According to r2SCAN+D4, joséite-A (Bi₄TeS₂) has a volume of the unit cell (hexagonal axes) of 642.4 Å³, a number of atoms in the cell of 21 and a volume per atom of 30.59 Å³.

At the DFT (r2SCAN) level, LaRuSi2 (P21/m) shows a volume of the unit cell of 153.0 Å³ and a number of formula units Z of 2.

At the DFT (PBEsol) level, orthorhombic Li₄Rb₃KTe₄ (Amm2, orthorhombic) shows a volume of the unit cell (24 atoms) of 741.7 Å³.

At the SevenNet-0 (machine-learned potential) level, perovskite MgGeO₃ (Pnma, orthorhombic) shows a volume of the unit cell (20 atoms) of 191.4 Å³.

At the DFT (r2SCAN) level, trigonal CaICl (P3m1, trigonal) shows a volume of the unit cell (3 atoms) of 106.0 Å³.

According to MACE-MPA-0 (machine-learned potential), orthorhombic SnGa₂NiAg₂La₃ (Imm2, orthorhombic) has a volume of the unit cell of 847.1 Å³ and a number of formula units Z of 4.

At the DFT (PBEsol) level, orthorhombic BeHf (Cmmm, orthorhombic) shows a volume of the unit cell of 59.06 Å³ and a number of formula units Z of 2.

At the r2SCAN+rVV10 level, cubic TaSrO₃ shows a volume of the unit cell (5 atoms) of 65.05 Å³.

According to hybrid DFT (HSE06), rhombohedral Ag₃K₂FrSb₂ (R3̄m, rhombohedral) has a volume of the unit cell (hexagonal axes) of 820.2 Å³, a number of atoms in the cell of 24 and a volume per atom of 34.17 Å³.

At the DFT (PBEsol) level, TaPtSi (Pnma) shows a volume of the unit cell (12 atoms) of 179.0 Å³.

According to hybrid DFT (HSE06), tetragonal AlInSrSe₄ (P4/nbm, tetragonal) has a volume of the unit cell of 405.4 Å³, a number of atoms in the cell of 14 and a volume per atom of 28.95 Å³.

According to BLYP, rhombohedral NiBaGe₂ (R3̄m, rhombohedral) has a volume of the unit cell (hexagonal axes) of 286.6 Å³ and a number of atoms in the cell of 12.

At the r2SCAN+rVV10 level, monoclinic Tl₃TeS₃ (C2/m, monoclinic) shows a volume of the unit cell (Z = 4) of 828.0 Å³ and a volume per atom of 29.57 Å³.

According to DFT (PBEsol), monoclinic Zr₃WSi₂Ge₂ (Pm, monoclinic) has a volume of the unit cell (Z = 1) of 135.1 Å³ and a volume per atom of 16.89 Å³.

At the PET-OMAD-S (machine-learned potential) level, tetragonal Sn₂Pb₂STe₃ (P4/mmm, tetragonal) shows a volume of the unit cell of 244.3 Å³ and a number of atoms in the cell of 8.

At the vdW-DF-cx level, tetragonal Hg₂Mg₃Se₅ (I4̄m2, tetragonal) shows a volume of the unit cell of 551.8 Å³ and a number of formula units Z of 2.

At the r2SCAN+rVV10 level, monoclinic AlLaTe₃ (C2/m, monoclinic) shows a volume of the unit cell of 657.0 Å³, a number of atoms in the cell of 20 and a volume per atom of 32.85 Å³.

At the DFT (PBE) level, orthorhombic Ni₃La₃SbAs₂ (Cmcm, orthorhombic) shows a volume of the unit cell (Z = 4) of 786.2 Å³.

According to DFT (PBEsol), orthorhombic Ta₂WNbSi₄ (Pmm2, orthorhombic) (remark: doubtful: it relaxed to a cell whose proportions differ from the given one's by over 8%) has a volume of the unit cell (8 atoms) of 123.1 Å³.

According to DFT (PBE), In2AsSb (P3m1) has a volume of the unit cell of 131.8 Å³, a number of formula units Z of 1 and a volume per atom of 32.95 Å³.

According to DFT (r2SCAN), trigonal Al₃Co₂ (P3̄m1, trigonal) has a volume of the unit cell (5 atoms) of 66.58 Å³.

At the DFT (r2SCAN) level, tetragonal YLiSe₂ (I4₁/amd, tetragonal) shows a volume of the unit cell (Z = 4) of 372.3 Å³.

According to DFT (PBEsol), rhombohedral ordered InP₀.₇₅As₀.₂₅ (R3̄m, rhombohedral) has a volume of the unit cell (hexagonal axes) of 501.8 Å³ and a number of atoms in the cell of 24.

According to DFT (PBEsol), VN (I41md) has a volume of the unit cell of 66.64 Å³ and a number of formula units Z of 4.